[r²SCAN] hexagonal Zr4InGaN2 (#187) (remark: metallic, and in good metals electrons carry most of the heat): bulk over shear modulus = 1.59, longitudinal sound speed = 6.21 km/s, transverse sound speed = 3.63 km/s, mean sound speed = 4.03 km/s, Debye temperature = 469 K, minimum lattice thermal conductivity = 1.1 W/(m K)
[r²SCAN] orthorhombic Nb3Mn (#63) (remark: metallic, and in good metals electrons carry most of the heat): bulk over shear modulus = 2.60, longitudinal sound speed = 4.99 km/s, transverse sound speed = 2.52 km/s, mean sound speed = 2.82 km/s, Debye temperature = 328 K, minimum lattice thermal conductivity = 0.85 W/(m K)
[r²SCAN] orthorhombic Dy2ZnS4 (#62): bulk over shear modulus = 2.39, longitudinal sound speed = 4.67 km/s, transverse sound speed = 2.42 km/s, mean sound speed = 2.71 km/s, Debye temperature = 280 K, minimum lattice thermal conductivity = 0.64 W/(m K)
[r²SCAN] hexagonal Sc5Bi3N (#193) (remark: metallic, and in good metals electrons carry most of the heat): bulk over shear modulus = 1.88, longitudinal sound speed = 4.03 km/s, transverse sound speed = 2.25 km/s, mean sound speed = 2.51 km/s, Debye temperature = 269 K, minimum lattice thermal conductivity = 0.62 W/(m K)
[r²SCAN] orthorhombic La2(HPO3)3 (#62): bulk over shear modulus = 2.44, longitudinal sound speed = 5.10 km/s, transverse sound speed = 2.63 km/s, mean sound speed = 2.94 km/s, Debye temperature = 376 K, minimum lattice thermal conductivity = 1.1 W/(m K)
[r²SCAN] monoclinic Np2Mo3Si4 (#14) (remark: metallic, and in good metals electrons carry most of the heat): bulk over shear modulus = 1.67, longitudinal sound speed = 5.44 km/s, transverse sound speed = 3.14 km/s, mean sound speed = 3.49 km/s, Debye temperature = 404 K, minimum lattice thermal conductivity = 0.99 W/(m K)
[r²SCAN+rVV10] tetragonal CaFeC (#129) (remark: metallic, and in good metals electrons carry most of the heat): bulk over shear modulus = 1.59, longitudinal sound speed = 5.62 km/s, transverse sound speed = 3.29 km/s, mean sound speed = 3.65 km/s, Debye temperature = 431 K, minimum lattice thermal conductivity = 1.1 W/(m K)
[r²SCAN] Bi3BS6 (Cmc21): bulk over shear modulus = 3.73, longitudinal sound speed = 3.54 km/s, transverse sound speed = 1.57 km/s, mean sound speed = 1.77 km/s, Debye temperature = 185 K, minimum lattice thermal conductivity = 0.46 W/(m K)
[r²SCAN] tetragonal Sr2AgAl7 (#99) (remark: metallic, and in good metals electrons carry most of the heat): bulk over shear modulus = 1.51, longitudinal sound speed = 5.71 km/s, transverse sound speed = 3.39 km/s, mean sound speed = 3.75 km/s, Debye temperature = 400 K, minimum lattice thermal conductivity = 0.89 W/(m K)
[r²SCAN] La2ScAl3 (R-3m) (remark: metallic, and in good metals electrons carry most of the heat): bulk over shear modulus = 1.33, longitudinal sound speed = 5.16 km/s, transverse sound speed = 3.16 km/s, mean sound speed = 3.49 km/s, Debye temperature = 358 K, minimum lattice thermal conductivity = 0.76 W/(m K)
[r²SCAN] orthorhombic Nb3GeN (#63) (remark: metallic, and in good metals electrons carry most of the heat): bulk over shear modulus = 2.24, longitudinal sound speed = 6.55 km/s, transverse sound speed = 3.47 km/s, mean sound speed = 3.88 km/s, Debye temperature = 474 K, minimum lattice thermal conductivity = 1.3 W/(m K)
[r²SCAN] MoGa12 (Im-3m) (remark: metallic, and in good metals electrons carry most of the heat): bulk over shear modulus = 1.45, longitudinal sound speed = 4.92 km/s, transverse sound speed = 2.95 km/s, mean sound speed = 3.26 km/s, Debye temperature = 372 K, minimum lattice thermal conductivity = 0.88 W/(m K)